{"compound": "trigonal LaTi₃SnSb₃", "space_group": "P3m1, no. 156", "method": "r2SCAN meta-GGA", "cell volume V [Å³]": 201.9, "number of formula units Z": 1}
{"compound": "monoclinic NbBr₂F", "space_group": "C2/m, no. 12", "method": "rev-vdW-DF2", "cell volume V [Å³]": 378.9, "number of formula units Z": 4}
{"compound": "pyrite-type AuSb₂", "method": "vdW-DF2", "cell volume V [Å³]": 357.7, "number of atoms in the cell": 12}
{"compound": "orthorhombic TlPbZrTaO₆", "space_group": "Pmn2₁, no. 31", "method": "HSE06 hybrid DFT", "cell volume V [Å³]": 277.2, "number of formula units Z": 2}